{"formula": "Cd₂PtLi", "sg": "No. 225", "xc": "PET-OMAD-S (machine-learned potential)", "unit cell volume (16 atoms) [Å³]": 267.6}
{"formula": "ZnCdTe₂", "sg": "No. 115", "xc": "Stillinger-Weber (force field)", "volume of the conventional unit cell [Å³]": 124.2, "number of formula units Z": 1}
{"formula": "In₂IrZr", "sg": "No. 63", "xc": "r²SCAN", "unit-cell volume [Å³]": 326.4, "number of atoms in the cell": 16}
{"formula": "pseudo-hollandite Cr₅TlSe₈", "xc": "r²SCAN", "conventional cell volume (Z = 2) [Å³]": 608.7, "volume per atom [Å³]": 21.74}
{"formula": "CoGe2", "sg": "I4/mcm", "xc": "LDA", "unit cell volume [Å³]": 158.8, "number of atoms in the cell": 12, "volume per atom [Å³]": 13.23}
{"formula": "B₂AlSb₃", "sg": "No. 119", "xc": "PET-MAD-S 1.6+D3(BJ) (machine-learned potential)", "unit cell volume [Å³]": 254.7, "number of atoms in the cell": 12, "volume per atom [Å³]": 21.23}
{"formula": "MgLaPd2Ge", "sg": "I-4m2", "xc": "HSE06", "unit-cell volume (10 atoms) [Å³]": 204.2}
{"formula": "CaSnO3", "sg": "R-3", "xc": "HSE06", "unit cell volume (hexagonal axes) [Å³]": 400.5, "number of formula units Z": 6}
{"formula": "AuPtCaSb₂", "sg": "No. 11", "xc": "r²SCAN", "unit-cell volume (10 atoms) [Å³]": 237.0, "volume per atom [Å³]": 23.70}
{"formula": "Cu₉NaSi₃", "sg": "No. 12", "xc": "r²SCAN", "unit cell volume [Å³]": 330.7, "number of formula units Z": 2}
{"formula": "Mn₅LaLiGe₄", "sg": "No. 65", "xc": "r²SCAN", "conventional cell volume [Å³]": 803.4, "number of atoms in the cell": 44}
{"formula": "Au₃LaB", "sg": "No. 221", "xc": "HSE06", "unit cell volume [Å³]": 95.44, "number of atoms in the cell": 5}
{"formula": "Cd₂AgRb₃F₉", "sg": "No. 164", "xc": "r²SCAN", "unit cell volume (15 atoms) [Å³]": 255.9}
{"formula": "V", "sg": "Fm-3m", "xc": "GAM", "unit cell volume [Å³]": 55.91, "number of atoms in the cell": 4, "volume per atom [Å³]": 13.98}
{"formula": "PtCo₂", "sg": "No. 62", "xc": "r²SCAN", "conventional cell volume [Å³]": 150.2, "number of atoms in the cell": 12, "volume per atom [Å³]": 12.52}
{"formula": "Sb4SiSe8", "sg": "F-43m", "xc": "r²SCAN", "volume of the unit cell [Å³]": 1528, "number of atoms in the cell": 52}
{"formula": "Sc₄O", "sg": "No. 64", "xc": "PBEsol", "unit cell volume [Å³]": 373.3, "number of formula units Z": 4}
{"formula": "B₃AlN₃As", "sg": "No. 25", "xc": "PBEsol", "unit cell volume [Å³]": 79.11, "number of atoms in the cell": 8}
{"formula": "Al₃OsTa₂", "sg": "No. 194", "xc": "PBEsol", "volume of the unit cell [Å³]": 182.2, "number of atoms in the cell": 12}
{"formula": "Co2NiGe3", "sg": "C2/m", "xc": "PET-OMat-S (machine-learned potential)", "unit cell volume [Å³]": 155.1, "number of formula units Z": 2}
{"formula": "LiGe10MoTe8Se4", "sg": "P3m1", "xc": "r²SCAN+rVV10", "cell volume [Å³]": 607.9, "number of atoms in the cell": 24}
{"formula": "VFeP₂O₈F₂", "sg": "No. 2", "xc": "GAM", "volume of the conventional unit cell (14 atoms) [Å³]": 171.2}
{"formula": "AuBiGd₄O₄", "sg": "No. 65", "xc": "r²SCAN", "volume of the unit cell (Z = 2) [Å³]": 392.6, "volume per atom [Å³]": 19.63}
{"formula": "Mg₈S₄Se₃Te", "sg": "No. 156", "xc": "MACE-MPA-0 (machine-learned potential)", "volume of the unit cell [Å³]": 416.1, "number of formula units Z": 1}